DFT results

When a Fe_C center in 4H-SiC (site 2a at 0 0 0.19) is calculated with r2SCAN with HSE06 band edges, the (-1/0) defect level above the top of the valence band is 3.05 eV, the (-1/0) defect level below the bottom of the conduction band is 0.09 eV, the (-2/-1) defect level above the top of the valence band is 3.08 eV and the (-2/-1) defect level below the bottom of the conduction band is 0.06 eV.